Calculations on Cu9O2(PO4)4(OH)2 (space group P-1) with r²SCAN yield a density-of-states mass of conduction electrons of 7.8 m₀, a 300 K effective density of conduction-band states NC of 5.5e+20 cm⁻³, an energy separation to the next conduction band of the same spin of 0.00 eV, a mh of 15 m₀, a density of states effective mass of holes of 9.3 m₀ and a 300 K effective density of valence-band states NV of 7.1e+20 cm⁻³.
Calculations on La2MnZnAs2S2 (space group P-4m2) (+0.5% biaxial strain in the (100) plane) with r²SCAN yield a maximum site-projected spin moment of 4.042 Bohr magnetons.
With r2SCAN+rVV10, we obtain for borcarite (Ca4Mg[B4O6(OH)6](CO3)2) an energy above the convex hull of 32 meV/atom, a cohesive energy of the solid of 5.67 eV/atom and a volumetric mass density of 2.82 g/cm³. When it is measured, the density is 2.79 g/cm³ (borcarite, calculated from cell, X-ray).
With r2SCAN+U, we obtain for Cr2(PO4)Br (space group P21/c) a maximum integrated spin magnetization within an atomic sphere of 3.13 Bohr magnetons and an energy of the lowest competing magnetic order relative to the lowest altermagnetic order of -8.3 meV per magnetic atom.